DFT results

crystal, space group, system, theory, "average of the principal surface stresses (mean of both faces, tension positive) [N/m]"
Ag3MnSc3S8, R-3m, "(01-12) surface, ending in AgMnScS3 (out of AgMnScS4) over S and, on the other side, ending in S (out of AgMnScS4) over S", r2SCAN, -0.4